hexagonal CaNb6Sn6 (space group No. 191), gap: HSE06 by r2SCAN+rVV10, with independent particles -> thickness for an optical density of 3 at 193 nm 42 nm, film's refractive index n at 193 nm 1.42, film's extinction coefficient k at 193 nm 2.59